Compound & Symmetry & System & Method & net magnetic moment μ [Bohr magnetons per atom] \\
\hline
Bi2MgMnO6 & R3 & - & r2SCAN+U & 0.00 \\
In7Si2 & Cmcm & - & r2SCAN & 0.00 \\
GaGeNbO6 & I-4 & - & r2SCAN & 0.00 \\
NiCo5Ge3 & P63/mcm & 4 GPa & r2SCAN & 0.29 \\